Computed values

r2SCAN predicts that hexagonal S8 Ta4 Ti1 (space group P6_3/mmc, no. 194) has an elastic modulus c11 of 219 GPa, an elastic modulus c12 of 58.3 GPa, an elastic modulus c13 of 29.3 GPa, an elastic modulus c33 of 114 GPa and an elastic modulus c44 of 56.8 GPa.
r²SCAN with HSE06 band edges predicts that the O self-interstitial (O_{i}) in monoclinic Ca1 O5 Te2 (space group P2_1/c, no. 14) (optimal growth conditions for forming the defect) has a defect formation energy of the +1 charge state for EF at the valence band edge of 1.15 eV, a defect formation energy of the 0 charge state for EF at the valence band edge of 1.02 eV and a defect formation energy of the -2 charge state for EF at the valence band edge of 6.21 eV.
r2SCAN predicts that trigonal Ag2 Ba1 P2 Sr1 (space group P-3m1, no. 164) has a computed minimum vertical band gap of 0.703 eV.
r2SCAN predicts that orthorhombic B4 Si1 V3 (space group Pmmm, no. 47) has an electric field gradient (EFG) Vzz at silicon nuclei of 0.64 ×10²¹ V/m² and an EFG asymmetry parameter η at the Si site of 0.61.
r2SCAN gives orthorhombic Ag2 B1 F6 (space group Pmc2_1, no. 26) a D_calc of 4.25 g/cm^3.
CHGNet 0.3.0 (machine-learned potential) gives monoclinic Al1 Cu4 In1 S6 (space group Cm, no. 8) a mean atomic volume of 19.3 Å^3/atom.
r2SCAN gives hexagonal Au3 Li1 Na2 (space group P6_3/mmc, no. 194) a mean Bader atomic volume of sodium of 9.5 Å³, a mean Bader atomic volume of lithium of 3.6 Å³ and a mean Bader atomic volume of gold of 30.9 Å³.
r2SCAN gives tetragonal Zn1 Zr7 (space group P4/mmm, no. 123) a real part of the dielectric constant at a wavelength of 633 nm of -9.2 and a dielectric loss factor ε″ at 633 nm wavelength of 23.